MgZnTe2 (space group P-4m2), biaxially strained by -3% in the (001) plane | HSE | calculated lowest direct band-gap energy E_dir: 2.540 eV
strained W–6Os (glide component −0.6%, normal component +1%) | VASP (PBE) with the Peierls-Nabarro model | modulus of rigidity: 160 GPa | tetragonal shear constant C′: 165 GPa | Peierls stress: 3.03 GPa